At the r2SCAN meta-GGA level, the 189Os Mössbauer parameters of cubic Ba2SmOsO6 [Fm-3m, no. 225] shows an Os IS (vs. 189Ir source) of -0.22 mm/s.
At the r2SCAN meta-GGA level, the 189Os Mössbauer parameters of monoclinic Ba2OsO5(OH) [Cm, no. 8] shows an Os IS (vs. 189Ir source) of -2.06 mm/s.
According to r2SCAN meta-GGA, the 189Os Mössbauer spectrum of NaAc2OsO6 [P21/c] has an Os IS (vs. 189Ir source) of -0.16 mm/s.
According to r²SCAN+rVV10, the 189Os Mössbauer parameters of orthorhombic OsOF5 [Pna21, no. 33] has an Os IS (vs. 189Ir source) of -1.81 mm/s.